Computed values

We ran r2SCAN on orthorhombic UTl<sub>2</sub>O<sub>4</sub> (No. 64) and found that its volume of the conventional unit cell is 531.4 Å³, its number of formula units Z is 4 and its volume per atom is 18.98 Å³.

We ran r2SCAN on tetragonal MoAu<sub>2</sub>O<sub>4</sub> (No. 125) and found that its volume of the unit cell (14 atoms) is 214.1 Å³ and its volume per atom is 15.29 Å³.

We ran rev-vdW-DF2 on monoclinic Sb<sub>8</sub>S<sub>3</sub> (No. 11) and found that its volume of the conventional unit cell (Z = 2) is 621.1 Å³.

We ran PBEsol on monoclinic TiWO<sub>4</sub> (No. 14) and found that its conventional cell volume is 129.7 Å³, its number of formula units Z is 2 and its volume per atom is 10.81 Å³.

When MgSO4 (Pnma) is calculated with r2SCAN, the unit cell volume is 272.6 Å³ and the number of formula units Z is 4.

When orthorhombic LiCsTe (No. 62) is calculated with r2SCAN, the unit cell volume (12 atoms) is 483.1 Å³ and the volume per atom is 40.25 Å³.

When orthorhombic RhIr<sub>3</sub>Ru<sub>2</sub>Zr<sub>2</sub> (No. 69) is calculated with r2SCAN, the unit cell volume is 492.7 Å³ and the number of formula units Z is 4.

We ran r2SCAN+rVV10 on monoclinic VIn<sub>2</sub>AsSe<sub>6</sub> (No. 11) and found that its cell volume is 472.2 Å³ and its number of atoms in the cell is 20.

We ran PET-MAD-S 1.6 (machine-learned potential) on tetragonal CdTe (No. 136) and found that its cell volume V is 296.3 Å³ and its number of formula units Z is 4.

We ran r2SCAN+rVV10 on ZrCrP (Pnma) and found that its unit cell volume is 183.0 Å³ and its number of formula units Z is 4.

We ran LDA on monoclinic InCu<sub>2</sub>ScO<sub>4</sub> (No. 12) and found that its volume of the unit cell (Z = 2) is 206.0 Å³.

When orthorhombic CuNa<sub>2</sub>Sb (No. 63) is calculated with r2SCAN+rVV10, the cell volume (16 atoms) is 382.7 Å³.

When rhombohedral ZrSrO<sub>3</sub> (No. 161) is calculated with rigid-ion Morse (force field) (remark: doubtful), the volume of the conventional unit cell (hexagonal axes) is 423.5 Å³ and the number of atoms in the cell is 30.

We ran PET-OMat-S (machine-learned potential) on monoclinic RuTa<sub>5</sub> (No. 12) and found that its unit cell volume (12 atoms) is 209.0 Å³.

We ran r2SCAN on cubic GaMnPt<sub>2</sub> (No. 225) and found that its cell volume is 237.1 Å³ and its number of formula units Z is 4.

When CsNbSe2 (P-6m2) is calculated with r2SCAN+rVV10, the cell volume V is 100.0 Å³ and the number of formula units Z is 1.

When monoclinic PtHf<sub>2</sub>Se<sub>4</sub>S<sub>2</sub> (No. 8) is calculated with r2SCAN+D3(BJ), the conventional cell volume is 415.0 Å³, the number of atoms in the cell is 18 and the volume per atom is 23.05 Å³.

We ran r2SCAN+rVV10 on monoclinic Ga<sub>2</sub>ZnTeSe<sub>3</sub> (No. 10) and found that its cell volume V (14 atoms) is 350.1 Å³.

We ran rev-vdW-DF2 on tetragonal MgCsI<sub>3</sub> (No. 140) and found that its cell volume V (Z = 4) is 787.4 Å³.

When rhombohedral SnCd<sub>6</sub>SSe<sub>6</sub> (No. 160) is calculated with PBEsol, the unit cell volume (hexagonal axes) is 940.5 Å³ and the number of atoms in the cell is 42.

We ran GFN1-xTB (tight binding) on orthorhombic In<sub>3</sub>P<sub>2</sub>As (No. 31) and found that its unit cell volume (Z = 2) is 324.4 Å³.

We ran HSE06 on Hf2RuPdP2 (P-4m2) and found that its unit cell volume is 104.2 Å³, its number of formula units Z is 1 and its volume per atom is 17.37 Å³.

When trigonal LaLi<sub>3</sub>As<sub>2</sub> (No. 164) is calculated with HSE06, the unit cell volume (Z = 1) is 114.2 Å³.

When InAl4BiSb4 (R3m) is calculated with HSE06+D3, the volume of the conventional unit cell (hexagonal axes, 30 atoms) is 889.2 Å³ and the volume per atom is 29.64 Å³.

When Cs2HgTe2 (I4/mmm) is calculated with PBEsol, the conventional cell volume (10 atoms) is 548.1 Å³.

When orthorhombic TaAlSr<sub>4</sub>O<sub>8</sub> (No. 65) is calculated with r2SCAN, the conventional cell volume is 378.8 Å³, the number of atoms in the cell is 28 and the volume per atom is 13.53 Å³.

We ran PET-OMAD-S (machine-learned potential) on orthorhombic AlY<sub>3</sub>Sc<sub>2</sub>N<sub>6</sub> (No. 65) and found that its volume of the conventional unit cell is 298.1 Å³ and its number of formula units Z is 2.

When hexagonal Au<sub>5</sub>Ta (No. 189) is calculated with EAM (force field), the volume of the conventional unit cell is 105.0 Å³ and the number of formula units Z is 1.

We ran r2SCAN+rVV10 on cubic Cd<sub>4</sub>SiS<sub>4</sub>Cl<sub>4</sub> (No. 216) and found that its unit cell volume is 1154 Å³ and its number of atoms in the cell is 52.

We ran r2SCAN on Y6Mg22Zr (R3m) and found that its volume of the conventional unit cell (hexagonal axes) is 2172 Å³, its number of atoms in the cell is 87 and its volume per atom is 24.96 Å³.

We ran r2SCAN on tetragonal Ga<sub>2</sub>Ag<sub>6</sub>Ba (No. 123) and found that its volume of the conventional unit cell is 187.2 Å³ and its number of formula units Z is 1.

When trigonal NiMo<sub>2</sub> (No. 164) is calculated with MACE-MPA-0 (machine-learned potential), the unit cell volume (3 atoms) is 43.37 Å³.